First-principles data

| Crystal | Symmetry | Theory | Result |
|---|---|---|---|
| TiSi2O6 | C222 | PBE | conventional cell volume 287.7 Å³; number of atoms in the cell 18 |
| WOCl4 | I4 | r²SCAN | unit-cell volume 302.2 Å³; number of atoms in the cell 12; volume per atom 25.18 Å³ |
| FePd3 | Pmmn | r²SCAN | cell volume 115.1 Å³; number of formula units Z 2 |
| Ru3Rh2Al5 | P2/m | HSE06 | volume of the conventional unit cell 130.9 Å³; number of formula units Z 1 |